Co3Sn7 (space group Im-3m, no. 229) was studied in r2SCAN, where its cobalt 3d density of states at the Fermi energy per eV per cobalt atom equals 0.45, its tin 5s density of states at the Fermi energy per eV per tin atom equals 0.056 and its tin 5p density of states at the Fermi energy per eV per tin atom equals 0.18.

FeCoIrZn (space group F-43m, no. 216) was studied in r2SCAN, where its mean Bader charge on iron atoms equals 0.60 e, its mean Bader charge on cobalt atoms equals 0.13 e, its mean Bader charge on iridium atoms equals -1.11 e and its mean Bader charge on zinc atoms equals 0.38 e.

Within HSE06, WN (space group P6_3mc, no. 186) is found to have a theoretical energy band gap of 0.00 eV.

Within r2SCAN+DMFT at 600 K with a fixed double counting, Ni6InPb (space group P4/mmm, no. 123) is found to have a proportion of states on the magnetic ions at the poorer edge of the DMFT band gap, defined as 0 if the gap is absent or set by a broad band of 0.00 %.